rev-vdW-DF2 predicts that a 2D sheet of lead bismuth sulfide (Pb2Bi2S5) (two layers, turned 180°, S over S) has a binding energy per unit area between the two layers of 0.150 J/m².

r2SCAN+rVV10 gives a sheet of SnAt2 (two layers, parallel, At over Sn) a binding energy per unit area between the two layers of 0.212 J/m².

PET-OMat-S+D3(BJ) (machine-learned potential) gives a 2D sheet of Te2Se (two layers, turned 180°, Te over Se) a binding energy per unit area between the two layers of 0.270 J/m².